{"formula": "rhombohedral Ge1 Si3", "sg": "R-3m, #166", "xc": "SevenNet-0 (machine-learned potential)", "cell volume (hexagonal axes) [Å³]": 506.2, "number of atoms in the cell": 24}